| Compound | Space group | Functional | Remark | Mixing enthalpy with respect to R3̄m Sr₂Rh₃Zn and R3̄m Ca₂Rh₃Zn [meV per atom] |
|---|---|---|---|---|
| SrCa₃Rh₆Zn₂ | R3m, #160 | rev-vdW-DF2 | doubtful: it includes the strain energy of another functional's geometry | 4.943 |